Simulation summary

- MgO, C_{O} defect, optimal growth conditions for forming the defect: r2SCAN with HSE06 band edges formation energy with Fermi level at valence band top (charge +4) -3.28 eV, formation energy with Fermi level at valence band top (charge +3) -0.74 eV, formation energy with Fermi level at valence band top (charge 0) 4.03 eV, formation energy with Fermi level at valence band top (charge -1) 7.91 eV, formation energy with Fermi level at valence band top (charge -2) 13.04 eV
- ScWO₄ (Cmmm, no. 65): r2SCAN+U elastic constant (C11) 480 GPa, elastic constant (C12) 38.2 GPa, elastic constant (C13) 157 GPa, elastic constant (C22) 371 GPa, elastic constant (C23) 152 GPa, elastic constant (C33) 451 GPa
- LuHSe (P6̄m2, no. 187): r2SCAN shifted to the HSE06 gap refractive index at 589 nm (across c) 2.98, refractive index at 589 nm (along c) 2.99
- Ba₂PbB₆O₁₂ (R3̄c, no. 167): r2SCAN static permittivity 10.4
- Ca₂SiS₈O₂₈ (P2₁/c, no. 14): r2SCAN shifted to the HSE06 gap onset of direct absorption at 1 per μm 8.45 eV, theoretical onset above band gap 1.16 eV, onset of direct absorption at 10 per μm 8.80 eV, direct absorption at 589 nm 0.00 per μm, efficiency of an ideal solar cell 0.5 μm thick by direct absorption 0.0 %
- zinc-blende InP (F-43m), +5.4% shear strain between [001] and [110]: HSE06 lowest optical phonon at the zone centre (negative if imaginary) 294.0 cm⁻¹
- H₅NBr₂ (Imm2, no. 44), at 2 GPa: rVV10 (remark: without LO-TO splitting) top optical phonon 3138 cm⁻¹
- La₆BiS₄ (Cmcm, no. 63): r2SCAN+rVV10 bulk modulus 71 GPa
- GdSbI₆ (C2, no. 5): r2SCAN+rVV10 electrons per atom (filled shells, Gd 5d) 1.8, electrons per atom (filled shells, Gd 4f) 7.1, band centre from the valence band top (filled shells, Gd 4f) -4.81 eV, electrons per atom (filled shells, Sb 5s) 2.0, band centre from the valence band top (filled shells, Sb 5s) -8.03 eV, electrons per atom (filled shells, Sb 5p) 2.4
- K2Mg2AsP (P4mm), O on P's site: r2SCAN+rVV10 with HSE06 band edges zero phonon line (hole capture at charge 0) 1.67 eV, relaxation energy (hole capture at charge 0) 0.29 eV, mean phonon energy (hole capture at charge 0) 36 meV, lower bound on the Huang Rhys factor (hole capture at charge 0) 8.2, classical barrier to nonradiative capture (hole capture at charge 0) 1.60 eV, emission peak if radiative (hole capture at charge 0) 1.37 eV
- Cu2SiTe3 (Cc), Al on Si's site: r2SCAN+rVV10 with HSE06 band edges transition level above valence band (0/-1) 0.03 eV, transition level below conduction band (0/-1) 0.84 eV
- VCo₄Al₅ (P4/mmm, no. 123): r2SCAN electrons per atom (filled shells, V 3d) 4.0, band centre from the Fermi level (filled shells, V 3d) -1.69 eV, electrons per atom (filled shells, Co 3d) 8.1, band centre from the Fermi level (filled shells, Co 3d) -2.06 eV, electrons per atom (filled shells, Al 3p) 2.3, band centre from the Fermi level (filled shells, Al 3p) -4.26 eV
- VRuRh (P63/mmc): r2SCAN elastic constant (C11) 460 GPa, elastic constant (C12) 242 GPa, elastic constant (C13) 155 GPa, elastic constant (C33) 480 GPa, elastic constant (C44) 94.0 GPa
- UCo₂B₂ (I4/mmm, no. 139): r2SCAN net moment 0.00 μB per atom
- SrLa2Zn9 (R-3m): r2SCAN elastic constant (C11) 77.4 GPa, elastic constant (C12) 55.1 GPa, elastic constant (C13) 46.4 GPa, elastic constant (C33) 106 GPa, elastic constant (C44) 30.6 GPa, elastic constant (C14) -6.5 GPa
- Ba₆Sr₂Mg (C2/m, no. 12): r2SCAN volume 59.4 Å³ per atom